Computed values

Crystal & Symmetry & System & Method & Result \\
\hline
La4Bi2MgO4 & Cmce & - & r²SCAN & V/N 21.3 A^3/atom \\
HfZrN & Cmmm & (021)-oriented surface & r²SCAN & surface energy γ 2.08 J m⁻² \\
LaNi2Ir3 & P6/mmm & (10-10) surface, no spin & r²SCAN & surface energy γ 2.27 J m⁻² \\
Mg4Ag2Ga5 & P2/m & neutral v_{Ga} defect, Ga-rich & r²SCAN & formation enthalpy 0.42 eV \\